Ag6SiO4(SO4) (I41/amd) | DFT-r2SCAN | mean phonon frequency (Ag) 101 cm-1 | mean phonon frequency (Si) 539 cm-1 | mean phonon frequency (S) 652 cm-1 | mean phonon frequency (O) 470 cm-1
trigonal ordered W0.5Mo0.5TeSe (P3m1) | r²SCAN+rVV10 | mean phonon frequency (W) 154 cm-1 | mean phonon frequency (Mo) 216 cm-1 | mean phonon frequency (Te) 146 cm-1 | mean phonon frequency (Se) 187 cm-1
cubic Tm2S3 (Ia-3) | DFT-r2SCAN | mean phonon frequency (Tm) 107 cm-1 | mean phonon frequency (S) 243 cm-1
MgHgS2 (Cm) | DFT-r2SCAN | mean phonon frequency (Mg) 252 cm-1 | mean phonon frequency (Hg) 57 cm-1 | mean phonon frequency (S) 236 cm-1
Ba2InO3Br (P4/nmm) | DFT-r2SCAN | mean phonon frequency (Ba) 100 cm-1 | mean phonon frequency (In) 174 cm-1 | mean phonon frequency (O) 320 cm-1 | mean phonon frequency (Br) 100 cm-1
AgCuAs2O6 (C2/c) | DFT-r2SCAN | mean phonon frequency (Ag) 78 cm-1 | mean phonon frequency (Cu) 125 cm-1 | mean phonon frequency (As) 303 cm-1 | mean phonon frequency (O) 428 cm-1
tetragonal CsBa2Cr2F11 (I4/mmm) | r²SCAN+U | mean phonon frequency (Cs) 56 cm-1 | mean phonon frequency (Ba) 97 cm-1 | mean phonon frequency (Cr) 347 cm-1 | mean phonon frequency (F) 282 cm-1
monoclinic FeNbTe3 (P2_1/m) | r²SCAN+rVV10 | mean phonon frequency (Fe) 190 cm-1 | mean phonon frequency (Nb) 163 cm-1 | mean phonon frequency (Te) 114 cm-1
hexagonal Eu2IrGa3 (P6_3/mmc) | DFT-r2SCAN | mean phonon frequency (Eu) 91 cm-1 | mean phonon frequency (Ir) 97 cm-1 | mean phonon frequency (Ga) 146 cm-1
monoclinic FeTi2O5 (C2/c) | r²SCAN+U | mean phonon frequency (Fe) 197 cm-1 | mean phonon frequency (Ti) 305 cm-1 | mean phonon frequency (O) 429 cm-1
trigonal ordered Ge0.25Si0.75O2 (P3_221) | DFT-r2SCAN | mean phonon frequency (Ge) 309 cm-1 | mean phonon frequency (Si) 602 cm-1 | mean phonon frequency (O) 533 cm-1
hexagonal Nb5Ge3B (P6_3/mcm) | DFT-r2SCAN | mean phonon frequency (Nb) 188 cm-1 | mean phonon frequency (Ge) 197 cm-1 | mean phonon frequency (B) 526 cm-1
KMoO2(AsO4) (Pnma) | DFT-r2SCAN | mean phonon frequency (K) 123 cm-1 | mean phonon frequency (Mo) 267 cm-1 | mean phonon frequency (As) 327 cm-1 | mean phonon frequency (O) 458 cm-1
monoclinic Li2ZnGeO4 (Pc) | DFT-r2SCAN | mean phonon frequency (Li) 423 cm-1 | mean phonon frequency (Zn) 189 cm-1 | mean phonon frequency (Ge) 296 cm-1 | mean phonon frequency (O) 468 cm-1
cubic Y6Pt13Al4 (Im-3m) | DFT-r2SCAN | mean phonon frequency (Y) 139 cm-1 | mean phonon frequency (Pt) 109 cm-1 | mean phonon frequency (Al) 285 cm-1
ScRhF6 (R-3) | DFT-r2SCAN | mean phonon frequency (Sc) 300 cm-1 | mean phonon frequency (Rh) 261 cm-1 | mean phonon frequency (F) 316 cm-1